Simulation summary

Crystal; Space group; System; Method; Remark; Result
rhombohedral Sr2Zr7O16; #148; holes; r²SCAN + spin-orbit coupling; -; "Seebeck coefficient at 600 K (doping 1e+18 per cm³) 725 μV/K; Seebeck coefficient at 600 K (doping 1e+19 per cm³) 527 μV/K; Seebeck coefficient at 600 K (doping 1e+20 per cm³) 329 μV/K; Seebeck coefficient at 600 K (doping 1e+21 per cm³) 141 μV/K"
rhombohedral BiSbTe3; #160; electron transport; HSE06 + spin-orbit coupling; -; "Seebeck coefficient at 600 K (doping 1e+18 per cm³) 9 μV/K; Seebeck coefficient at 600 K (doping 1e+19 per cm³) -70 μV/K; Seebeck coefficient at 600 K (doping 1e+20 per cm³) -88 μV/K"
In3AlSb4; I-42m; electrons; HSE06 + spin-orbit coupling; -; "Seebeck coefficient at 600 K (doping 1e+18 per cm³) -218 μV/K; Seebeck coefficient at 600 K (doping 1e+19 per cm³) -121 μV/K; Seebeck coefficient at 600 K (doping 1e+20 per cm³) -117 μV/K"
monoclinic Cd2ZnTe3; #9; electron transport; HSE06 + spin-orbit coupling; -; "Seebeck coefficient at 600 K (doping 1e+18 per cm³) -299 μV/K; Seebeck coefficient at 600 K (doping 1e+19 per cm³) -128 μV/K"
orthorhombic HgCdS2; #33; electron transport; r²SCAN + spin-orbit coupling; The undoped crystal's own electrons and holes change the coefficient by 10 μV/K or more up to 10¹⁸ per cm³ at 900 K, and the second set's often at heavier doping and lower temperature too. Those values hang on the gap, and on giving electrons and holes the same relaxation time. r2SCAN usually makes a gap too narrow. HSE06 gives these bands a gap of 1.33 eV; "Seebeck coefficient at 600 K (doping 1e+18 per cm³) -293 μV/K; Seebeck coefficient at 600 K (doping 1e+19 per cm³) -126 μV/K"
hexagonal Er2NiAs2; #194; electron transport; hybrid DFT (HSE06); -; "Seebeck coefficient at 600 K (doping 1e+18 per cm³) -20 μV/K; Seebeck coefficient at 600 K (doping 1e+19 per cm³) -20 μV/K; Seebeck coefficient at 600 K (doping 1e+20 per cm³) -22 μV/K; Seebeck coefficient at 600 K (doping 1e+21 per cm³) -30 μV/K"
Y3AgO6; P-1; holes; r²SCAN + spin-orbit coupling; The undoped crystal's own electrons and holes change the coefficient by 10 μV/K or more up to 10¹⁸ per cm³ at 900 K, and the second set's often at heavier doping and lower temperature too. Those values hang on the gap, and on giving electrons and holes the same relaxation time. r2SCAN usually makes a gap too narrow. HSE06 gives these bands a gap of 2.47 eV; "Seebeck coefficient at 600 K (doping 1e+18 per cm³) 775 μV/K; Seebeck coefficient at 600 K (doping 1e+19 per cm³) 577 μV/K; Seebeck coefficient at 600 K (doping 1e+20 per cm³) 378 μV/K; Seebeck coefficient at 600 K (doping 1e+21 per cm³) 182 μV/K"
BiAlF6; R-3; holes; HSE06 + spin-orbit coupling; The holes are so heavy that they may hop rather than move in bands, which the calculation assumes; "Seebeck coefficient at 600 K (doping 1e+18 per cm³) 811 μV/K; Seebeck coefficient at 600 K (doping 1e+19 per cm³) 612 μV/K; Seebeck coefficient at 600 K (doping 1e+20 per cm³) 414 μV/K; Seebeck coefficient at 600 K (doping 1e+21 per cm³) 216 μV/K"
beta-SiB3; -; holes; r²SCAN + spin-orbit coupling; -; "Seebeck coefficient at 600 K (doping 1e+18 per cm³) 630 μV/K; Seebeck coefficient at 600 K (doping 1e+19 per cm³) 433 μV/K; Seebeck coefficient at 600 K (doping 1e+20 per cm³) 250 μV/K; Seebeck coefficient at 600 K (doping 1e+21 per cm³) 129 μV/K"
trigonal Ge2Sb2S5; #164; holes; r²SCAN + spin-orbit coupling; The undoped crystal's own electrons and holes change the coefficient by 10 μV/K or more up to 10²⁰ per cm³ at 300 K, up to 10²⁰ at 600 K and up to 10²¹ at 900 K, and the second set's often at heavier doping and lower temperature too. Those values, of which some even have their sign reversed, hang on the overlap, and on giving electrons and holes the same relaxation time. r2SCAN can close a real gap. HSE06 gives these bands a gap of 0.07 eV; "Seebeck coefficient at 600 K (doping 1e+18 per cm³) -45 μV/K; Seebeck coefficient at 600 K (doping 1e+19 per cm³) -44 μV/K; Seebeck coefficient at 600 K (doping 1e+20 per cm³) -24 μV/K; Seebeck coefficient at 600 K (doping 1e+21 per cm³) 39 μV/K"
triclinic C3H4LiN7O; #2; holes; HSE06 + spin-orbit coupling; -; "Seebeck coefficient at 600 K (doping 1e+18 per cm³) 765 μV/K; Seebeck coefficient at 600 K (doping 1e+19 per cm³) 566 μV/K; Seebeck coefficient at 600 K (doping 1e+20 per cm³) 367 μV/K; Seebeck coefficient at 600 K (doping 1e+21 per cm³) 161 μV/K"
triclinic SeS2; #1; electron transport; HSE06 + spin-orbit coupling; -; "Seebeck coefficient at 600 K (doping 1e+18 per cm³) -609 μV/K; Seebeck coefficient at 600 K (doping 1e+19 per cm³) -413 μV/K; Seebeck coefficient at 600 K (doping 1e+20 per cm³) -231 μV/K; Seebeck coefficient at 600 K (doping 1e+21 per cm³) -108 μV/K"
tetragonal MgHg2Cd2Se5; #119; holes; r²SCAN + spin-orbit coupling; The undoped crystal's own electrons and holes change the coefficient by 10 μV/K or more up to 10¹⁸ per cm³ at 600 K and up to 10¹⁹ at 900 K, and the second set's often at heavier doping and lower temperature too. Those values, of which some even have their sign reversed, hang on the gap, and on giving electrons and holes the same relaxation time. r2SCAN usually makes a gap too narrow. HSE06 gives these bands a gap of 0.87 eV; "Seebeck coefficient at 600 K (doping 1e+18 per cm³) 378 μV/K; Seebeck coefficient at 600 K (doping 1e+19 per cm³) 421 μV/K; Seebeck coefficient at 600 K (doping 1e+20 per cm³) 235 μV/K; Seebeck coefficient at 600 K (doping 1e+21 per cm³) 81 μV/K"
tetragonal Y2Ge2O7; -; holes; HSE06 + spin-orbit coupling; The holes are so heavy that they may hop rather than move in bands, which the calculation assumes; "Seebeck coefficient at 600 K (doping 1e+18 per cm³) 842 μV/K; Seebeck coefficient at 600 K (doping 1e+19 per cm³) 644 μV/K; Seebeck coefficient at 600 K (doping 1e+20 per cm³) 446 μV/K; Seebeck coefficient at 600 K (doping 1e+21 per cm³) 250 μV/K"
orthorhombic Mg3ZnO4; #65; electron transport; r²SCAN + spin-orbit coupling; -; "Seebeck coefficient at 600 K (doping 1e+18 per cm³) -442 μV/K; Seebeck coefficient at 600 K (doping 1e+19 per cm³) -249 μV/K; Seebeck coefficient at 600 K (doping 1e+20 per cm³) -90 μV/K"
lithiowodginite (LiTa3O8); -; holes; r²SCAN + spin-orbit coupling; -; "Seebeck coefficient at 600 K (doping 1e+18 per cm³) 749 μV/K; Seebeck coefficient at 600 K (doping 1e+19 per cm³) 551 μV/K; Seebeck coefficient at 600 K (doping 1e+20 per cm³) 354 μV/K; Seebeck coefficient at 600 K (doping 1e+21 per cm³) 172 μV/K"
lithium niobate-type MgTiO3; -; holes; HSE06 + spin-orbit coupling; -; "Seebeck coefficient at 600 K (doping 1e+18 per cm³) 784 μV/K; Seebeck coefficient at 600 K (doping 1e+19 per cm³) 586 μV/K; Seebeck coefficient at 600 K (doping 1e+20 per cm³) 389 μV/K; Seebeck coefficient at 600 K (doping 1e+21 per cm³) 205 μV/K"
Li3AlN2; Ia-3; electrons; r²SCAN + spin-orbit coupling; -; "Seebeck coefficient at 600 K (doping 1e+18 per cm³) -562 μV/K; Seebeck coefficient at 600 K (doping 1e+19 per cm³) -365 μV/K; Seebeck coefficient at 600 K (doping 1e+20 per cm³) -180 μV/K; Seebeck coefficient at 600 K (doping 1e+21 per cm³) -53 μV/K"
Sr2C3; Fdd2; holes; HSE06 + spin-orbit coupling; -; "Seebeck coefficient at 600 K (doping 1e+18 per cm³) 664 μV/K; Seebeck coefficient at 600 K (doping 1e+19 per cm³) 466 μV/K; Seebeck coefficient at 600 K (doping 1e+20 per cm³) 273 μV/K; Seebeck coefficient at 600 K (doping 1e+21 per cm³) 107 μV/K"
rhombohedral K4ZnP2; #166; electron transport; r²SCAN + spin-orbit coupling; -; "Seebeck coefficient at 600 K (doping 1e+18 per cm³) -431 μV/K; Seebeck coefficient at 600 K (doping 1e+19 per cm³) -239 μV/K; Seebeck coefficient at 600 K (doping 1e+20 per cm³) -86 μV/K"
Ag3CrO4Cl; P4/nmm; electrons; r²SCAN + spin-orbit coupling; The undoped crystal's own electrons and holes change the coefficient by 10 μV/K or more up to 10¹⁸ per cm³ at 900 K, and the second set's often at heavier doping and lower temperature too. Those values hang on the gap, and on giving electrons and holes the same relaxation time. r2SCAN usually makes a gap too narrow. HSE06 gives these bands a gap of 2.25 eV; "Seebeck coefficient at 600 K (doping 1e+18 per cm³) -720 μV/K; Seebeck coefficient at 600 K (doping 1e+19 per cm³) -522 μV/K; Seebeck coefficient at 600 K (doping 1e+20 per cm³) -326 μV/K; Seebeck coefficient at 600 K (doping 1e+21 per cm³) -145 μV/K"
Mg2HgZnSe4; I-42m; electrons; r²SCAN + spin-orbit coupling; -; "Seebeck coefficient at 600 K (doping 1e+18 per cm³) -350 μV/K; Seebeck coefficient at 600 K (doping 1e+19 per cm³) -168 μV/K; Seebeck coefficient at 600 K (doping 1e+20 per cm³) -53 μV/K"
SrAgTeF; P4/nmm; electrons; r²SCAN + spin-orbit coupling; -; "Seebeck coefficient at 600 K (doping 1e+18 per cm³) -415 μV/K; Seebeck coefficient at 600 K (doping 1e+19 per cm³) -225 μV/K; Seebeck coefficient at 600 K (doping 1e+20 per cm³) -79 μV/K"
orthorhombic Cu3NbSe2S2; #35; electron transport; HSE06 + spin-orbit coupling; -; "Seebeck coefficient at 600 K (doping 1e+18 per cm³) -695 μV/K; Seebeck coefficient at 600 K (doping 1e+19 per cm³) -497 μV/K; Seebeck coefficient at 600 K (doping 1e+20 per cm³) -301 μV/K; Seebeck coefficient at 600 K (doping 1e+21 per cm³) -122 μV/K"